{"formula": "MgRuRhSn", "sg": "F4̄3m", "xc": "r²SCAN", "ωp [eV]": 5.64, "rms Fermi velocity ⟨v_F²⟩^(1/2) [×10⁵ m/s]": 7.91, "ρ·λ [×10⁻¹⁶ Ω m²]": 12.3}
{"formula": "Cr₂FeIr₃", "sg": "Cmmm", "xc": "r²SCAN", "product of resistivity and electron mean free path along the least favourable axis [×10⁻¹⁶ Ω m²]": 18.7}
{"formula": "PtSe2", "sg": "Pbca", "xc": "r2SCAN+rVV10", "B/G": 2.30, "vl [km s⁻¹]": 2.88, "transverse wave speed cT [km s⁻¹]": 1.51, "average elastic wave velocity vm [km s⁻¹]": 1.69, "ΘD [K]": 177, "κL,min [W m⁻¹ K⁻¹]": 0.41}
{"formula": "Cs₂NaSnSb₂", "sg": "Ibam", "xc": "r2SCAN+rVV10", "average Bader volume of Cs [Å3]": 43.5, "average Bader volume of Na [Å3]": 10.9, "average Bader volume of Sn [Å3]": 29.5, "average Bader volume of Sb [Å3]": 54.3}